r²SCAN predicts that K₄Au₈Ga (No. 12) has a formation energy from the elements of -0.38 eV atom⁻¹.
r²SCAN predicts that Ba₃In₈Sn₃ (No. 71) has a bandgap calculated with spin–orbit coupling (SOC) of 0.00 eV.
r²SCAN gives AgSc(SeO₄)₂ (No. 12) a formation energy from the elements of -1.32 eV atom⁻¹.
r²SCAN gives anti-bixbyite Mg₃N₂ an energy separation to the next conduction band at the CBM of 1.11 eV, a smallest separation ΔE_min to the next band for near-edge hole states of 0.00 eV, a m_h* along the lightest direction of 4.39 m_0, a m_h* along the heaviest direction of 4.39 m_0, a depth of the highest opposite-spin valence state below the valence band maximum of 0.00 eV and a VB1–VB2 splitting at the VBM of 0.06 eV.